Calculated properties

Compound & Symmetry & System & Functional & Result \\
\hline
Zr$_{10}$Ge$_6$C & #162 & - & r2SCAN & ε$_2$ at 3 eV excluding the intraband (Drude) term 15; ε$_2$ at 5 eV excluding the intraband (Drude) term 13 \\
Cu$_2$GeSe$_4$ & #121 & - & r2SCAN & plasma frequency 3.21 eV; Fermi-surface rms average of v$_F$ 3.36 ×10⁵ m/s; bulk resistivity × electron mean free path 17.5 ×10⁻¹⁶ Ω m²; min. plasma freq. 3.20 eV; largest principal plasma frequency 3.23 eV; ρ$_{0λ}$ along the best axis 17.5 ×10⁻¹⁶ Ω m² \\
GeAs3 & R-3m & - & r2SCAN+rVV10 & absorptive part ε$_2$ of the interband dielectric function averaged from 800 to 2500 nm 21 \\
MnNi$_7$ & #225 & P at an interstitial site & r2SCAN & binding energy (BE) of one additional P atom -0.99 eV; volume change on inserting one P atom 18.4 Å³; difference in total cell magnetic moment (with minus without one interstitial P atom) -0.63 μB \\
BaAgBiTe$_3$ & #11 & - & r2SCAN+rVV10 & second-order elastic constant C$_{11}$ 39.4 GPa; second-order elastic constant C$_{12}$ 27.5 GPa; second-order elastic constant C$_{13}$ 24.3 GPa; second-order elastic constant C$_{22}$ 72.3 GPa; second-order elastic constant C$_{23}$ 20.1 GPa; second-order elastic constant C$_{33}$ 65.6 GPa \\
Sc$_3$GaO & #194 & - & r2SCAN & unscreened free-carrier plasma energy ħω_p 2.62 eV; unscreened plasma energy (minimum over polarisation directions) 2.52 eV; energy of the lowest plasmon mode 13.56 eV; solar absorptance of an opaque sample 51 %; T$_{lum}$ (film thickness 10 nm) 35 %; hyperbolic spectral bandwidth Δ(ħω) 0.00 eV \\
Nd$_2$Pt$_2$O$_7$ & #227 & - & r2SCAN & d$_{NN}$(Pt–O) 2.04 Å; d$_{NN}$(Nd–O) 2.26 Å \\
Hf$_4$PdAu & #123 & - & r2SCAN & average QTAIM charge of Pd -1.53 e; average QTAIM charge of Au -1.50 e \\